Computed values

1. Be4FeSn (F-43m): DFT (PBEsol) computed Eg 0.29 eV
2. ScAgGa4 (Immm): r2SCAN meta-GGA 400–700 nm absorption cross section per volume of a sphere in water in the small-particle limit 10 μm²/μm³, 700–1350 nm absorption cross section per volume of a sphere in water in the small-particle limit 3.7 μm²/μm³